Simulation summary

tetragonal Pb2IBrF2 (space group P4mm, no. 99) / r2SCAN+rVV10 / cell volume per atom: 24.0 Å³ per atom
orthorhombic PrOs2B2 (space group Fddd, no. 70) / DFT-r2SCAN / DOS at EF with SOC: 0.37 per eV per atom
orthorhombic Na2AgAs (space group Cmcm, no. 63) / HSE06 with spin–orbit coupling / intrinsic carrier conc. (T = 600 K): 4e+14 per cm³ / intrinsic carrier conc. (T = 900 K): 4.8e+16 per cm³
Bi(0001) coating on BaO-terminated cubic perovskite-type BaSnO3(001) / r2SCAN+rVV10 / interfacial separation: 2.73 Å
monoclinic Cu2SiSe3 (space group Cc, no. 9), (001) surface plane, top layer half a layer of Se, then 2 Cu, from the bulk band edges / DFT-HSE06 / surface ionization energy: 6.25 eV
tetragonal NaPb2AcSe4 (space group I4/mmm, no. 139) / r2SCAN+rVV10 / effective hole mass parallel to the ab plane: 0.16 m0 / mh* along c: 0.25 m0
trigonal IrGe4 (space group P3_121, no. 152), +1% [11-20] uniaxial strain / r2SCAN+SOC / density of states N(E) averaged over approximately EF ± 0.4 eV: 0.206 states/eV per atom
orthorhombic V12PtSi3 (space group Pmmm, no. 47) / DFT-r2SCAN / V–V nearest-neighbor distance: 2.29 Å / minimum V–Si interatomic distance: 2.60 Å / minimum V–Pt interatomic distance: 2.62 Å
Ga-III (space group I4/mmm), (110) surface, 14.0 Å film / DFT-HSE06 / calculated E_gap: 0.00 eV [measured: bulk Ga (phase not stated): band gap 0 eV (a metal, no gap)]
hexagonal RaGa2O4 (space group P6_3, no. 173) / DFT-r2SCAN / shear elastic modulus: 35 GPa / Young modulus: 92 GPa
ZnAl2S4 (space group I-4) / DFT-HSE06 / calculated E_gap: 4.29 eV [measured: ZnAl2S4 (layered hexagonal): band gap 4.36 eV]
LiPd2Cu2 (space group Amm2) / DFT-r2SCAN / theoretical density: 9.00 g/cm³ / formation energy with respect to competing phases: 16 meV/atom / atomization energy per atom: 3.74 eV per atom / DOS at EF: 0.24 per eV per atom